Simulation summary

formula, symmetry, system, method, remark, result
Mo5RuIrAl, Pmm2, "neutral Ir-on-Ru antisite, 32-atom cell", LDA, -, average DOS within approximately ±0.4 eV of the Fermi level 0.632 states/eV per atom
Ag3AsO4, P-43n, "Ta substituting for As, 25% Ta", HSEsol, -, average DOS within approximately ±0.4 eV of the Fermi level 0.003 states/eV per atom
Rh2PtAl4, R-3m, -, LDA, -, average DOS within approximately ±0.4 eV of the Fermi level 0.281 states/eV per atom
Ga4N2PAs, No. 6, -, r2SCAN+SOC, -, average DOS within approximately ±0.4 eV of the Fermi level 0.076 states/eV per atom
VMo3S7Se, P3m1, on the lattice of VSn3S7Se, PBEsol, "doubtful: the run may have ended in a false, metastable or unconverged electronic or spin state", average DOS within approximately ±0.4 eV of the Fermi level 1.184 states/eV per atom; largest local spin magnetic moment μ_spin 0.000 Bohr magnetons
Ta2Mo2S7Se, P3m1, -, HSE12, -, average DOS within approximately ±0.4 eV of the Fermi level 0.331 states/eV per atom
Au2CuSn, No. 160, "Li at the Au position (10-fold site), substituted fraction x = 1/16", HSE06, -, average DOS within approximately ±0.4 eV of the Fermi level 0.247 states/eV per atom
Ca2Pd4Ga3Sb, No. 115, "neutral missing Ga atom (4-fold site), 30-atom supercell", rev-vdW-DF2, -, average DOS within approximately ±0.4 eV of the Fermi level 0.483 states/eV per atom
GeSi3C3Sn, No. 156, under uniaxial strain of -2% in the [0001] direction, r2SCAN+rVV10, -, average DOS within approximately ±0.4 eV of the Fermi level 0.103 states/eV per atom
TiPtS4, I41md, -, r2SCAN, -, average DOS within approximately ±0.4 eV of the Fermi level 0.450 states/eV per atom
Ti4AlGaO2, P-3m1, 2 + 2 superlattice, LDA, -, average DOS within approximately ±0.4 eV of the Fermi level 0.621 states/eV per atom
Ag14GaSn, Amm2, "neutral Ag vacancy (site 2 of 7), 32-atom cell", PBEsol, -, average DOS within approximately ±0.4 eV of the Fermi level 0.299 states/eV per atom
La2Pd4NiSb3, No. 115, "neutral missing La atom, 30-atom supercell", PBEsol, -, average DOS within approximately ±0.4 eV of the Fermi level 0.763 states/eV per atom
Ba3AlSb2SO8, No. 2, near configuration, SG4, -, average DOS within approximately ±0.4 eV of the Fermi level 0.097 states/eV per atom
PdAuO2, P63/mmc, "Ga substituting for Au, 1 in 8", HSE06, -, average DOS within approximately ±0.4 eV of the Fermi level 0.392 states/eV per atom
V2S5, P21/m, -, r2SCAN+D3(BJ), -, average DOS within approximately ±0.4 eV of the Fermi level 0.172 states/eV per atom
MnFe3Au2C2, No. 6, -, rev-vdW-DF2, -, average DOS within approximately ±0.4 eV of the Fermi level 0.722 states/eV per atom; spin polarization P close to the Fermi level -54.27 %; largest local spin magnetic moment μ_spin 2.508 Bohr magnetons
Mn3Se4, No. 227, -, r2SCAN, not the ground state; doubtful: two programs disagree under PBEsol, average DOS within approximately ±0.4 eV of the Fermi level 0.393 states/eV per atom
La3Y2Si2O12, No. 12, -, BEEF-vdW, -, average DOS within approximately ±0.4 eV of the Fermi level 0.566 states/eV per atom
Fe2Co2Cu5Au3, Cm, -, r2SCAN, -, average DOS within approximately ±0.4 eV of the Fermi level 0.524 states/eV per atom; spin polarization P close to the Fermi level -49.12 %; largest local spin magnetic moment μ_spin 3.154 Bohr magnetons
Sr2PdZn5, No. 11, "Ni at the Zn position (3-fold site), substituted fraction x = 1/20", optPBE-vdW, -, average DOS within approximately ±0.4 eV of the Fermi level 0.491 states/eV per atom
Ca2Ni3AgSb4, No. 115, -, HISS, -, average DOS within approximately ±0.4 eV of the Fermi level 0.337 states/eV per atom
Ti4Al2CN, No. 162, -, r2SCAN, -, average DOS within approximately ±0.4 eV of the Fermi level 0.409 states/eV per atom
Nb4AlGeC2, No. 187, "neutral interstitial Ar atom, 32-atom supercell", PBEsol, -, average DOS within approximately ±0.4 eV of the Fermi level 0.436 states/eV per atom